DFT results

* UNi<sub>2</sub>Ru (P4/mmm): DFT (r2SCAN) interband part of Im ε(ω) at a photon energy of 3 eV 38, interband part of Im ε(ω) at a photon energy of 5 eV 16